Computed values

Ca2ScSbO6 (P21/c), Ca on Sc's site by r2SCAN with HSE06 band edges → emission FWHM at 300 K for electron capture in charge state 0 0.74 eV
In2SnO5 (Cmcm) by r²SCAN → number of electrons in occupied 5s states per Sn atom 0.6, barycentre of the filled part of the Sn 5s band referenced to the valence band edge Ev -6.04 eV, number of electrons in occupied 5p states per Sn atom 0.9, barycentre of the filled part of the Sn 5p band referenced to the valence band edge Ev -3.29 eV, number of electrons in occupied 5s states per In atom 0.6, barycentre of the filled part of the In 5s band referenced to the valence band edge Ev -4.57 eV
Sc6Si2AsSe3 (C2/m) by r²SCAN → mean imaginary part of the interband dielectric function from 800 to 2500 nm 8.8
Mg3Sn2ZnO6 (P4mm) by HSE06+D3 → atomic volume 16 Å³ per atom
KAgO2 (Pmmm) by AM05 (remark: doubtful: it includes the strain energy of another functional's geometry) → E_form -0.6 eV atom⁻¹
FeGeOSe (Pca21) by r²SCAN → spacing between the uppermost valence band and the next one of like spin 0.00 eV
P-3m1 MgCl2(0001) on Pa-3 MgSe2(110) by r2SCAN+rVV10 → ideal work of separation 0.160 J/m², minimum interfacial distance 3.17 angstrom, interfacial dipole energy -0.122 eV
Hf4PtPd (P4/mmm), ε_[001] = +2.4%, uniaxial by rev-vdW-DF2 → atomic volume 19 Å³ per atom
Pd2RuF8 (C2/m) by HSE06 → computed min. direct gap 2.52 eV
NdTe (Fm-3m) by r2SCAN+rVV10 → wavelength at the reflectance minimum 490 nm, reflectivity at the bottom of the spectral dip 10 %
K2NdP2S7 (P21/c), (001) slab, KS-terminated, with P beneath by r2SCAN+rVV10 (remark: 4f levels left out) → computed Eg(surface) 0.00 eV
Bi2MnTe4 (R-3m) by r2SCAN+rVV10 → E_form -0.3 eV atom⁻¹
Y3Si5 in contact with Si(100), with interfacial Ag by r2SCAN with HSE06 band edges (remark: this method failed its lab check) → barrier height ΦBn 0.30 eV, barrier height ΦBp 0.82 eV
Ba2CuSi2O7 (P-421m), inner-shell 2p electrons of Si atoms, reference: silicon, in space group 227 by r²SCAN → core-level binding energy referenced to the VBM 99.69 eV, XPS binding energy shift 0.90 eV, core-level shift in the initial-state approximation -1.14 eV, screening contribution to the core-level shift 2.04 eV
NiAs-type BaO (P63/mmc), started as P63/mmc by PET-MAD-S 1.6 (machine-learned potential) → atomic volume 21 Å³ per atom
SrPtAgGa2 (P4/nmm) by r²SCAN → Pt–Ga nearest-neighbor distance 2.49 angstrom, Ag–Ga nearest-neighbor distance 2.66 angstrom, Sr–Ga nearest-neighbor distance 3.37 angstrom